[a dielectric-dependent hybrid+SOC] junction between K0.5Na0.5NbO3 and La0.5Bi0.5Al0.75In0.25O3 grown on SrTiO3(001): valence band step from La0.5Bi0.5Al0.75In0.25O3 to K0.5Na0.5NbO3 = -0.552 eV, calculated bandgap of K0.5Na0.5NbO3 = 3.110 eV, calculated bandgap of La0.5Bi0.5Al0.75In0.25O3 = 4.112 eV
[r2SCAN] GaInPd2 (space group P63/mmc, hexagonal): elastic stiffness C11 = 199 GPa, elastic stiffness C12 = 108 GPa, elastic stiffness C13 = 107 GPa, elastic stiffness C33 = 137 GPa, elastic stiffness C44 = 62.0 GPa
[HSE06] Cl6KRb5 (space group C2/m, monoclinic): calculated band gap Eg = 6.4 eV
[r2SCAN] NH4Y(SO4)2·H2O (space group P21/c, monoclinic): r2SCAN band gap without spin-orbit coupling = 6.40 eV
[r2SCAN] Ga0.12Ge0.2Te0.43S0.25 glass (remark: a learned potential made the glass): static dielectric constant = 19.6
[r2SCAN] AlCr4Ta5 (space group P4/mmm, tetragonal): V/N = 15 Å³/atom
[SG4] AgCdCuS4Sn (space group I-4, tetragonal): strong-absorption onset (α = 10 μm⁻¹) = 1.301 eV, R(589 nm) = 21.09 %, index of refraction at 589 nm = 2.409, extinction coefficient k at 589 nm = 0.768, index of refraction at 193 nm = 2.099, extinction coefficient k at 193 nm = 1.829
[r2SCAN] HfPScTe (space group R3m, rhombohedral): Sc 3d projected DOS at the Fermi level (states/eV per Sc atom) = 0.19, Hf 5d projected DOS at the Fermi level (states/eV per Hf atom) = 0.27, P 3p projected DOS at the Fermi level (states/eV per P atom) = 0.014, Te 5s projected DOS at the Fermi level (states/eV per Te atom) = 0.002, Te 5p projected DOS at the Fermi level (states/eV per Te atom) = 0.019
[r2SCAN] Fe2Rh3Si (space group C2/m, monoclinic): calculated density = 9.56 g/cm3, signed distance to the hull of all other phases (positive above) = 32 meV/atom, atomization energy per atom = 5.51 eV per atom, D(EF) = 0.36 per eV per atom
[vdW-DF2] HfOZr (space group P3m1, trigonal), (11-20) surface plane, 8.1 Å film (remark: doubtful: it includes the strain energy of another functional's geometry): surface energy per unit area = 1.7 J m⁻²
[r2SCAN] Ga2PtSiSr (space group I4mm, tetragonal), at 7.5 GPa: average DOS within approximately ±0.2 eV of the Fermi level = 0.355 states/eV per atom
[r2SCAN with HSE06 band edges] Al3BC3 (space group P63cm, hexagonal), magnesium incorporated on the aluminum sublattice (Mg_Al), site 6c at 0.35 0 0.89, in the growth that favours it most (remark: further charges may be stable): energy of formation for net charge -1 with the electron chemical potential at the VBM = 2.32 eV